Computed values

* PdAl₃ (space group Pnma, orthorhombic): DFT (r2SCAN) number of 4d electrons per palladium atom in filled states 9.3, mean energy of the filled palladium 4d states measured from the Fermi level -4.86 eV, number of 3p electrons per aluminum atom in filled states 2.1, mean energy of the filled aluminum 3p states measured from the Fermi level -3.99 eV
* HoCo₆Ge₆ (space group P6/mmm, hexagonal): DFT (r2SCAN) number of 5d electrons per holmium atom in filled states 2.6, mean energy of the filled holmium 5d states measured from the Fermi level -3.97 eV, number of 3d electrons per cobalt atom in filled states 8.0, mean energy of the filled cobalt 3d states measured from the Fermi level -1.94 eV, number of 4s electrons per germanium atom in filled states 1.4, mean energy of the filled germanium 4s states measured from the Fermi level -9.34 eV
* LaYNi10 (space group Pmmm): DFT (r2SCAN) number of 3d electrons per nickel atom in filled states 8.8, mean energy of the filled nickel 3d states measured from the Fermi level -1.94 eV
* ScTi₂Al₃ (space group Imma, orthorhombic): DFT (r2SCAN) number of 3d electrons per scandium atom in filled states 2.0, mean energy of the filled scandium 3d states measured from the Fermi level -1.70 eV, number of 3d electrons per titanium atom in filled states 2.9, mean energy of the filled titanium 3d states measured from the Fermi level -1.42 eV, number of 3p electrons per aluminum atom in filled states 2.4, mean energy of the filled aluminum 3p states measured from the Fermi level -2.85 eV
* Fe₂Rh₃Pd₂ (space group Cmmm, orthorhombic): DFT (r2SCAN) number of 3d electrons per iron atom in filled states 6.5, mean energy of the filled iron 3d states measured from the Fermi level -3.39 eV, number of 4d electrons per rhodium atom in filled states 8.2, mean energy of the filled rhodium 4d states measured from the Fermi level -2.95 eV, number of 4d electrons per palladium atom in filled states 9.3, mean energy of the filled palladium 4d states measured from the Fermi level -2.93 eV
* K₅AgBi₂ (space group R3̄m, rhombohedral): r2SCAN+rVV10 number of 3p electrons per potassium atom in filled states 6.0, normalized first moment of the occupied K 3p projected density of states about the VBM -14.97 eV, number of 4d electrons per silver atom in filled states 9.9, normalized first moment of the occupied Ag 4d projected density of states about the VBM -4.09 eV, number of 6s electrons per bismuth atom in filled states 1.8, normalized first moment of the occupied Bi 6s projected density of states about the VBM -9.56 eV
* C16H12F5NO2 (space group P21): r2SCAN+rVV10 number of 2p electrons per nitrogen atom in filled states 3.6, normalized first moment of the occupied N 2p projected density of states about the VBM -5.90 eV, number of 2p electrons per fluorine atom in filled states 5.0, normalized first moment of the occupied F 2p projected density of states about the VBM -6.90 eV
* TbFe₅P₃ (space group Pnma, orthorhombic): DFT (r2SCAN) number of 5d electrons per terbium atom in filled states 2.6, mean energy of the filled terbium 5d states measured from the Fermi level -3.72 eV, number of 3d electrons per iron atom in filled states 6.8, mean energy of the filled iron 3d states measured from the Fermi level -3.03 eV, number of 3p electrons per phosphorus atom in filled states 3.9, mean energy of the filled phosphorus 3p states measured from the Fermi level -5.11 eV
* CsHgBr3 (space group C2/c): r2SCAN+rVV10 number of 5p electrons per cesium atom in filled states 6.0, normalized first moment of the occupied Cs 5p projected density of states about the VBM -6.93 eV, number of 5d electrons per mercury atom in filled states 9.9, normalized first moment of the occupied Hg 5d projected density of states about the VBM -5.84 eV, number of 4p electrons per bromine atom in filled states 5.6, normalized first moment of the occupied Br 4p projected density of states about the VBM -1.45 eV
* Zr₄In₂CP (space group P3̄m1, trigonal): DFT (r2SCAN) number of 4d electrons per zirconium atom in filled states 3.0, mean energy of the filled zirconium 4d states measured from the Fermi level -2.35 eV, number of 5s electrons per indium atom in filled states 1.2, mean energy of the filled indium 5s states measured from the Fermi level -5.15 eV, number of 5p electrons per indium atom in filled states 2.2, mean energy of the filled indium 5p states measured from the Fermi level -2.06 eV
* YZnGa (space group P6₃/mmc, hexagonal): DFT (r2SCAN) number of 4d electrons per yttrium atom in filled states 2.2, mean energy of the filled yttrium 4d states measured from the Fermi level -2.19 eV, number of 3d electrons per zinc atom in filled states 9.9, mean energy of the filled zinc 3d states measured from the Fermi level -7.51 eV, number of 4s electrons per gallium atom in filled states 1.3, mean energy of the filled gallium 4s states measured from the Fermi level -6.68 eV
* Pt₄B (space group R3̄m, rhombohedral): DFT (r2SCAN) number of 5d electrons per platinum atom in filled states 8.9, mean energy of the filled platinum 5d states measured from the Fermi level -3.44 eV, number of 2p electrons per boron atom in filled states 2.4, mean energy of the filled boron 2p states measured from the Fermi level -5.63 eV